Simulation summary

DFT (r2SCAN) run on Ca2BiO4 (No. 55) finished: Vzz at the Ca nucleus = 2.33 ×10²¹ V/m², EFG asymmetry parameter η at the Ca site = 0.93, size of the Ca NMR quadrupolar coupling CQ = 2.30 MHz, highest Ca NQR frequency = 0.447 MHz, Vzz at the Bi nucleus = -22.0 ×10²¹ V/m², EFG asymmetry parameter η at the Bi site = 0.88
DFT (r2SCAN) run on Cu3Co3S8 (No. 166) finished: Vzz at the Co nucleus = -2.35 ×10²¹ V/m², EFG asymmetry parameter η at the Co site = 0.53, size of the Co NMR quadrupolar coupling CQ = 23.8 MHz, highest Co NQR frequency = 4.96 MHz